Computed values

Crystal & Symmetry & Method & Remark & Net magnetic moment [μB/formula unit] \\
\hline
BaHo2PdO5 & Pnma & DFT-r2SCAN & 4f moments left out & 0.00 \\
FeAlO4 & P2_1/c & BEEF-vdW & not the ground state & 3.00 \\
Y7Zr8RuN16 & P-1 & DFT-r2SCAN & - & 0.00 \\
RhCo6Pt & P-6m2 & DFT-PBEsol & - & 11.21 \\
MoMnGaC & P-3m1 & DFT (LDA) & another spin order may be lower & 2.26 \\
PbFe2SnO6 & Fm-3m & DFT (LDA) & another spin order may be lower & 6.88 \\
FeNiCu2 & R3m & DFT-r2SCAN & - & 0.00 \\
HgNpSnCl6 & P312 & r2SCAN+rVV10 & - & 3.00 \\
TiMoC2 & R-3m & DFT-r2SCAN & - & 0.00 \\
Cu2MnSe4 & I-42d & DFT-r2SCAN & - & 0.00 \\
Ba2Sr2HfZr3O12 & P21 & DFT-r2SCAN & - & 0.00 \\
Sr3CdMn4O8 & Pmmm & PBE+U & another spin order may be lower & 17.55 \\
Ni2O3 & R-3c & r2SCAN+U & - & 2.0 \\
Ag2CdGeS4 & Pna2_1 & DFT-r2SCAN & - & 0.00 \\
La5Pb3S & P63/mcm & DFT-r2SCAN & - & 0.93 \\
InMo3N5 & Cmcm & DFT-r2SCAN & the magnetic order is undecided & 1.01 \\
Mn4Pd8MgInBi2 & C2/m & DFT-r2SCAN & another spin order may be lower & 18.26 \\
LiPrTiO4 & P4/nmm & DFT-r2SCAN & 4f moments left out & 0.00 \\
eriochalcite (H4CuO2Cl2) & - & LDA+U & other calculations of this phase find no net moment & 1.00 \\
ScInI6 & Pnnm & DFT-r2SCAN & - & 0.00 \\
YSc2Ru5Si & R-3m & DFT-r2SCAN & the magnetic order is undecided & 0.00 \\
CrTiO2N & Cc & DFT-r2SCAN & - & 0.00 \\
Sr4Nb25O40 & P2/m & DFT-r2SCAN & - & 0.00 \\
Pd4ZnAl3 & R3 & DFT-r2SCAN & - & 0.00 \\
W4B & Pmmm & DFT-r2SCAN & - & 0.00 \\
GdTiO3 & P63/mmc & DFT (LDA) & another spin order may be lower & 6.80 \\
SrThTa2O8 & P2 & DFT-r2SCAN & - & 0.00 \\
TiTaN2 & P-6m2 & DFT-r2SCAN & - & 0.94 \\
Sc5Si2Sb2 & Cmce & r2SCAN+rVV10 & - & 0.00 \\
manganese(I) chloride & Pm-3m & r2SCAN+U+rVV10 & - & 0.00 \\
Na2CuInF7 & Pnma & DFT-r2SCAN & - & 0.00 \\
Cu2MgZrO4 & I-4m2 & r2SCANh & - & 0.00 \\